Computed values

[DFT-PBEsol] HfWVC2 (space group R3m): unit cell volume (hexagonal axes, 15 atoms) = 177.1 Å³, volume per atom = 11.80 Å³
[r2SCAN+rVV10] ZnSn2Sb2 (space group Imma): volume of the conventional unit cell (20 atoms) = 637.0 Å³, volume per atom = 31.85 Å³
[CHGNet 0.3.0 (machine-learned potential)] L12 Ag3Mg: unit cell volume = 72.54 Å³, number of atoms in the cell = 4
[DFT-PBEsol] Pd5Ag (space group C2/m): unit cell volume (12 atoms) = 178.2 Å³
[DFT (r2SCAN)] HfZrOs4Si2 (space group P4/mmm): unit cell volume = 119.5 Å³, number of atoms in the cell = 8, volume per atom = 14.94 Å³
[DFT-PBE] Mg2Zn2Se3Te (space group P3m1): unit cell volume = 214.9 Å³, number of atoms in the cell = 8, volume per atom = 26.86 Å³
[DFT (r2SCAN)] LiSr2Ge3 (space group Fmmm): cell volume V = 1199 Å³, number of atoms in the cell = 48, volume per atom = 24.97 Å³
[CHGNet 0.3.0 (machine-learned potential)] Ba2TiO4 (space group I4/mmm): unit-cell volume (14 atoms) = 222.0 Å³
[mBEEF] Mo2AsP (space group Pmc21): conventional cell volume = 119.7 Å³, number of formula units Z = 2, volume per atom = 14.96 Å³
[r2SCAN+rVV10] BaSnOS (space group Pbcm): conventional cell volume (16 atoms) = 413.4 Å³
[PBE+U] Ba2CaMn3O9 (space group Cmm2): unit cell volume (Z = 2) = 378.3 Å³
[PBE+D3(BJ)] InGaBi2 (space group P3m1): unit cell volume (4 atoms) = 140.0 Å³
[HSE06+D3] Ge3As2Te6 (space group R-3m): cell volume (hexagonal axes, Z = 3) = 837.9 Å³
[HISS+SOC] IrPtNi2Al4 (space group R-3m): unit cell volume (hexagonal axes, 24 atoms) = 307.7 Å³
[r2SCAN+rVV10] FeIn2O4(OH) (space group R3m): conventional cell volume (hexagonal axes) = 304.3 Å³, number of atoms in the cell = 27
[DFT (r2SCAN)] SrPb(CO3)2 (space group R3m): conventional cell volume (hexagonal axes) = 779.4 Å³, number of atoms in the cell = 60
[DFT (r2SCAN)] Rb6Pb6Ti4Si2O21 (space group P-31m): cell volume V (39 atoms) = 739.4 Å³
[DFT (r2SCAN)] AcAgMo2O8 (space group P-3m1): conventional cell volume (12 atoms) = 223.0 Å³
[DFT (r2SCAN)] PtZr4N3 (space group P63/mmc): unit cell volume = 222.9 Å³, number of formula units Z = 2
[DFT-PBE] CdZnSSe (space group P3m1): unit cell volume = 296.0 Å³, number of formula units Z = 3
[DFT (r2SCAN)] KPt2Sn (space group Pmmn): unit cell volume = 212.2 Å³, number of atoms in the cell = 8, volume per atom = 26.53 Å³
[r2SCAN+rVV10] Sr4SnBiO (space group Cmcm): volume of the unit cell (28 atoms) = 871.1 Å³
[DFT-PBE] ReO (space group Pm-3m): unit-cell volume = 68.88 Å³, number of formula units Z = 3
[DFT (LDA)] MgHF (space group F-43m): unit cell volume = 110.5 Å³, number of atoms in the cell = 12
[DFT (LDA)] RbGeH3 (space group P21/m): cell volume (Z = 2) = 164.7 Å³
[DFT-PBE] Nb4AlC3 MAX phase: unit-cell volume (Z = 2) = 208.2 Å³
[DFT-PBEsol] TiZr5N5 (space group C2/m): unit cell volume (Z = 2) = 273.8 Å³
[DFT-PBE] SrPdSn3 (space group I4mm): cell volume (Z = 2) = 270.4 Å³
[MACE-MPA-0 (machine-learned potential)] Zn2SbBr (space group R-3m): unit-cell volume (hexagonal axes, 12 atoms) = 281.6 Å³
[DFT-PBEsol] FeBi2F8 (space group C2/m): unit cell volume (Z = 2) = 317.4 Å³
[hybrid DFT (HSE06)] NbMoV4 (space group I-4m2): conventional cell volume = 172.5 Å³, number of atoms in the cell = 12
[DFT (r2SCAN)] Cu3As (space group Pm-3m): unit cell volume = 50.92 Å³, number of atoms in the cell = 4